[PBEsol] GeSiO4 (F-43m): unit cell volume = 451.9 Å³, number of atoms in the cell = 24
[r2SCAN] marcasite-type ruthenium diarsenide (Pnnm, No. 58): unit cell volume (6 atoms) = 101.2 Å³
[r2SCAN] ErSc4SbAs4 (I4/m): unit cell volume = 444.6 Å³, number of atoms in the cell = 20
[MACE-MPA-0 (machine-learned potential)] CrFeAs2 (Pmc21): unit cell volume = 114.4 Å³, number of formula units Z = 2